[PBEsol] Mn-Ru-Al compound Mn2RuAl3 [#123]: conventional cell volume (Z = 1) = 76.86 Å³, volume per atom = 12.81 Å³
[r2SCAN] In4NP2As [#6]: conventional cell volume = 187.5 Å³, number of atoms in the cell = 8
[B3LYP] rock-salt LaP [Fm-3m]: conventional cell volume (8 atoms) = 230.6 Å³
[PBEsol] Ba-Zn-Ga compound BaZn2Ga2 [#139]: conventional cell volume = 211.8 Å³, number of formula units Z = 2
[PBE] ferberite (FeWO4) [P2/c]: conventional cell volume (12 atoms) = 135.4 Å³, volume per atom = 11.28 Å³
[rev-vdW-DF2] Sc8Se3 [R-3m]: conventional cell volume (hexagonal axes, 33 atoms) = 750.1 Å³
[HSE06] lanthanum tungsten oxide (LaWO4) [#65]: conventional cell volume (12 atoms) = 172.0 Å³, volume per atom = 14.34 Å³
[r2SCAN] potassium tungsten nitride (K2W7N12) [#162]: conventional cell volume (21 atoms) = 257.9 Å³
[SevenNet-0 (machine-learned potential)] Ti3SiO [#63]: conventional cell volume = 260.4 Å³, number of atoms in the cell = 20
[HSE06] LiBaPb2MgF9 [#8]: conventional cell volume (Z = 2) = 400.7 Å³, volume per atom = 14.31 Å³
[r2SCAN] Li2CmMo4PoO16 [#81]: conventional cell volume = 300.0 Å³, number of atoms in the cell = 24
[PET-MAD-S 1.6 (machine-learned potential)] Ca-Ag-Al-Ga compound Ca2Ag2Al5Ga [#38]: conventional cell volume = 405.2 Å³, number of atoms in the cell = 20